Computed values

We ran optB88-vdW on ScRhS [F-43m] and found that its volume of the conventional unit cell is 210.9 Å³ and its number of formula units Z is 4.
We ran HSE06 on Cs₂TiBr₅I [I4mm] and found that its unit cell volume (Z = 2) is 692.8 Å³.
When GeAsTe [R-3m] is calculated with r2SCAN+rVV10, the unit cell volume (hexagonal axes) is 462.4 Å³, the number of atoms in the cell is 18 and the volume per atom is 25.69 Å³.
We ran r2SCAN+SOC on Sc₄AsTe₂Se₂ [C2/m] and found that its volume of the unit cell is 443.6 Å³, its number of formula units Z is 2 and its volume per atom is 24.65 Å³.
We ran PBEsol on PdNi2 [I4/mmm] and found that its unit cell volume is 71.31 Å³, its number of atoms in the cell is 6 and its volume per atom is 11.89 Å³.
We ran r²SCAN on V₅RhPt₄ [P4/mmm] and found that its volume of the conventional unit cell (Z = 1) is 138.8 Å³.
We ran r²SCAN on Co₂MnAl [Fm-3m] and found that its volume of the conventional unit cell is 181.4 Å³ and its number of atoms in the cell is 16.
When Hf₃W₃Sb₂ [R32] is calculated with PBEsol, the unit cell volume (hexagonal axes, Z = 3) is 437.0 Å³.
When VHg [R-3m] is calculated with r²SCAN (remark: not the ground state; doubtful: it relaxed to a cell whose proportions differ from the given one's by over 8%), the unit cell volume (hexagonal axes, Z = 3) is 115.1 Å³ and the volume per atom is 19.18 Å³.
We ran r2SCAN+rVV10 on C₂₆H₃₈Ge₂N₄ [P-1] and found that its volume of the conventional unit cell is 633.5 Å³, its number of atoms in the cell is 70 and its volume per atom is 9.050 Å³.
We ran r²SCAN on Au2GeSb [R3m] and found that its unit cell volume (hexagonal axes, 12 atoms) is 261.1 Å³.
When TiMoN₂ [Pnnm] is calculated with PET-MAD-S 1.6 (machine-learned potential), the cell volume is 79.51 Å³, the number of atoms in the cell is 8 and the volume per atom is 9.939 Å³.
When V₂CoBC [Pnnm] is calculated with PBE, the unit cell volume is 183.6 Å³ and the number of atoms in the cell is 20.
We ran r²SCAN on Ag₂CrO₂ [P-3m1] and found that its unit cell volume (Z = 1) is 65.15 Å³ and its volume per atom is 13.03 Å³.
We ran PBEsol on Fe₃Ni₂ [Immm] and found that its unit cell volume (Z = 2) is 109.2 Å³.
We ran PBEsol on rock-salt KH and found that its cell volume V (Z = 4) is 176.0 Å³ and its volume per atom is 22.00 Å³.